DFT results

When a neutral Pd vacancy in MnPdP (P4/nmm) (24-atom cell, from the pure elements) is calculated with HSE06 (remark: doubtful: it includes the strain energy of another functional's geometry), the E_form is 1.24 eV.
We ran HSE06 on a neutral vanadium vacancy defect (14-fold site) in rhombohedral V₈W₅ (R-3m) (52-atom host supercell, V-rich regime) (remark: doubtful: it includes the strain energy of another functional's geometry) and found that its E_form is 3.17 eV.
We ran LDA on the neutral O self-interstitial in tetragonal YBiO₂F₂ (P-4m2) (24 atoms per supercell, pure elements as reference) (remark: doubtful: it includes the strain energy of another functional's geometry) and found that its E_form is 0.52 eV.
When a neutral In vacancy (site 2 of 7) in In7GaSe7S (Pm) (32-atom cell, from the pure elements) is calculated with HSE06+D3(BJ) (remark: doubtful: it includes the strain energy of another functional's geometry), the E_form is 3.23 eV.
When neutral interstitial H in trigonal BaScIrO₆ (P312) (27 atoms per supercell, pure elements as reference) is calculated with r2SCAN, the E_form is -1.83 eV.
We ran r2SCAN+D3(BJ) on a neutral Se vacancy defect (site 2 of 4) in hexagonal Ga₃AlSe₄ (P6₃mc) (48 atoms per supercell, pure elements as reference) and found that its E_form is 3.81 eV.
When a neutral Ga vacancy defect (site 1 of 2) in monoclinic InGa₂P₃ (C2) (36 atoms per supercell, pure elements as reference) is calculated with HSE06 (remark: doubtful: it includes the strain energy of another functional's geometry), the E_form is 5.60 eV.
When neutral Si on the Cu site (site 1 of 3) in trigonal Sr₂NiCu₃Si₂ (P3m1) (32 atoms per supercell, pure elements as reference) is calculated with BEEF-vdW (remark: doubtful: it includes the strain energy of another functional's geometry), the E_form is 0.32 eV.
We ran r2SCAN on a neutral H vacancy defect (2-fold site) in monoclinic KH₃Cu₂Se₂O₁₀ (C2/m) (36 atoms per supercell, pure elements as reference) and found that its E_form is 2.54 eV.
We ran PBEsol on a neutral Mg vacancy in Mg3RuRh2Sn3 (P-62m) (27-atom cell, from the pure elements) and found that its E_form is 1.98 eV.
When the neutral Sn self-interstitial in rhombohedral MgFeSn₂O₆ (R3) (40 atoms per supercell, pure elements as reference) is calculated with r2SCAN (remark: doubtful: the reference from which the result counts may be unsound), the E_form is 5.22 eV.
When a neutral Se-on-Pt antisite (next to 3 S and 3 Se) in TiPt2S3Se3 (Cm) (27-atom cell, from the pure elements) is calculated with rSCAN (remark: doubtful: it includes the strain energy of another functional's geometry), the E_form is 2.10 eV.
We ran r2SCAN on a neutral O vacancy defect (next to 5 Mg and 1 Zn) in tetragonal Mg₆VZnO₈ (P4/mmm) (32 atoms per supercell, pure elements as reference) and found that its E_form is 6.50 eV.
We ran r2SCAN+rVV10 on a neutral Mg-on-Ni antisite in Mg2Ni3B (R-3m) (24-atom cell, from the pure elements) and found that its E_form is 1.44 eV.
When a neutral S vacancy defect (next to 2 Mo and 1 Ta) in orthorhombic ZrTa₂MoS₈ (Pmm2) (24 atoms per supercell, pure elements as reference) is calculated with r2SCAN+rVV10, the E_form is 3.27 eV.
When a neutral Si vacancy defect in monoclinic CdSnSiO₅ (C2/c) (48 atoms per supercell, pure elements as reference) is calculated with r2SCAN, the E_form is 13.37 eV.
When a neutral Si vacancy in Rb6Si10O23 (Amm2) (site 8f at 0.19 0.2 0.97, Si-rich) is calculated with r2SCAN, the E_form is 12.56 eV.
When neutral interstitial N in triclinic Ta₅Cu₄Ge₄ (P-1) (26 atoms per supercell, pure elements as reference) is calculated with HSE06 (remark: doubtful: it includes the strain energy of another functional's geometry), the E_form is -0.17 eV.
When a neutral Pt vacancy defect (next to 2 Cr, 2 Hf and 8 Pt) in tetragonal HfCrPt₆ (P4/mmm) (32 atoms per supercell, pure elements as reference) is calculated with PET-OMat-S (machine-learned potential), the E_form is 1.89 eV.
When a neutral Ga vacancy defect (site 1 of 4) in monoclinic Ga₂AlN₃ (Pm) (48 atoms per supercell, pure elements as reference) is calculated with HSE06, the E_form is 7.81 eV.
We ran PBEsol on a neutral N vacancy defect (site 3 of 8) in monoclinic In₂GaAl₅N₈ (Cm) (32 atoms per supercell, pure elements as reference) and found that its E_form is 4.23 eV.
We ran PBEsol on a neutral Ru vacancy defect in tetragonal PrRu₂Ge₂ (I4/mmm) (25 atoms per supercell, pure elements as reference) and found that its E_form is 1.42 eV.
When neutral Mn on the Fe site in cubic Mn₂FeAl (F-43m) (32 atoms per supercell, pure elements as reference) is calculated with r2SCAN, the E_form is -0.18 eV.
We ran r2SCAN+D3(BJ) on a neutral Se vacancy defect (site 3 of 4) in trigonal TaSn₂S₂Se₄ (P3m1) (36 atoms per supercell, pure elements as reference) and found that its E_form is 1.60 eV.